Computed values

| compound | space group | method | remark | result |
|---|---|---|---|---|
| SnSi$_{2}$CGe$_{2}$ | Imm2 | HSE06 | - | conventional cell volume (Z = 2) 229.8 Å³; volume per atom 19.15 Å³ |
| NbIrAgPt | Pmmm | vdW-DF3-opt2 | - | conventional cell volume 63.20 Å³; number of formula units Z 1 |
| ordered In$_{0.25}$Ga$_{0.75}$Se | P3m1 | PBE+D3(BJ) | - | conventional cell volume (8 atoms) 207.0 Å³; volume per atom 25.88 Å³ |
| ordered AlP$_{0.25}$As$_{0.5}$Sb$_{0.25}$ | Amm2 | PBEsol | - | conventional cell volume 379.3 Å³; number of atoms in the cell 16; volume per atom 23.71 Å³ |
| KRb3Br2Cl2F4 | Amm2 | SevenNet-l3i5 (machine-learned potential) | - | conventional cell volume 660.1 Å³; number of formula units Z 2; volume per atom 27.50 Å³ |
| CuAgB$_{2}$C$_{2}$ | P$\bar{3}$m1 | PET-OMat-S (machine-learned potential) | doubtful: it relaxed to a cell whose proportions differ from the given one's by over 8% | conventional cell volume (6 atoms) 66.13 Å³ |
| Ta$_{8}$SiC$_{3}$ | P$\bar{3}$m1 | PBEsol | - | conventional cell volume 174.8 Å³; number of atoms in the cell 12; volume per atom 14.56 Å³ |
| FrHgSb | P63/mmc | r2SCAN+rVV10 | - | conventional cell volume (6 atoms) 244.1 Å³ |